crystal & space group & system & theory & remark & result \\
\hline
hexagonal Laves phase MgCo₂ & - & neutral V_{Mg}, Mg-rich & r2SCAN & - & ΔE_f without atomic relaxation 2.43 eV \\
zinc dicyanamide & Pnma, No. 62 & neutral V_{N}, site 4c at 0.16 0.25 0.8, N-rich & r²SCAN+rVV10 & - & ΔE_f without atomic relaxation 3.45 eV; Δμ_tot 1 μ_B \\
Cd₂Sn₂SbAs₃ & C2, No. 5 & neutral V_{Sb}, Sb-rich & r²SCAN+rVV10 & - & ΔE_f without atomic relaxation 2.33 eV \\
Cu3Ga2(SeO3)6 & P21/c & neutral O vacancy, site 4e at 0.02 0.54 0.25, O-rich & r2SCAN & - & ΔE_f without atomic relaxation 2.67 eV; Δμ_tot 0.0 μ_B \\
Ba₂CuO₂Cl & R-3m, No. 166 & neutral V_{Cu}, Cu-rich & r2SCAN & - & ΔE_f without atomic relaxation 2.68 eV; Δμ_tot 1 μ_B \\
NaCl-type mercury selenide & - & neutral V_{Se}, Se-rich & r2SCAN & Another defect let the crystal relax to a form that is 8 meV per atom lower, so the crystal may be unstable, though in a metal so small a gain may come from the sampling of k-points & ΔE_f without atomic relaxation 0.60 eV \\
La₂ScTaO₇ (lanthanum scandium tantalum oxide) & Imma, No. 74 & neutral V_{Sc}, Sc-rich & r2SCAN & - & ΔE_f without atomic relaxation 15.96 eV; Δμ_tot 1 μ_B \\
thulium(III) telluride & Fddd, No. 70 & neutral V_{Tm}, site 16g at 0.12 0.12 0.38, Tm-rich & r²SCAN+rVV10 & - & ΔE_f without atomic relaxation 6.47 eV \\
Ca4Al6O12Te & I-43m & neutral O vacancy, O-rich & r2SCAN & - & ΔE_f without atomic relaxation 6.92 eV; Δμ_tot 0.0 μ_B \\
TlIn₃F₁₀ (thallium indium fluoride) & Pmma, No. 51 & neutral V_{Tl}, Tl-rich & r2SCAN & - & ΔE_f without atomic relaxation 4.76 eV; Δμ_tot 1 μ_B \\
Sr-Ca-Cd compound SrCa₅Cd₃ & P6₃/mcm, No. 193 & neutral V_{Sr}, Sr-rich & r2SCAN & Another defect let the crystal relax to a form that is 10 meV per atom lower, so the crystal may be unstable, though in a metal so small a gain may come from the sampling of k-points & ΔE_f without atomic relaxation 1.00 eV \\
Hf₄TiN₄ (hafnium titanium nitride) & I4/m, No. 87 & neutral V_{Hf}, Hf-rich & r2SCAN & - & ΔE_f without atomic relaxation 3.57 eV \\
Sr₂AuN (strontium gold nitride) & Cmcm, No. 63 & neutral V_{N}, N-rich & r2SCAN & - & ΔE_f without atomic relaxation 1.62 eV \\
RhRuS4 & P21/c & neutral Rh vacancy, Rh-rich & r2SCAN & - & ΔE_f without atomic relaxation 0.61 eV; Δμ_tot 2.1 μ_B \\
ZrP2 & Pnma & neutral Zr vacancy, Zr-rich & r2SCAN & - & ΔE_f without atomic relaxation 5.54 eV; Δμ_tot 0.0 μ_B \\
Ba4In2Te2S5 & P4/mbm & neutral Te vacancy, Te-rich & r²SCAN+rVV10 & - & ΔE_f without atomic relaxation 2.99 eV; Δμ_tot 0.0 μ_B \\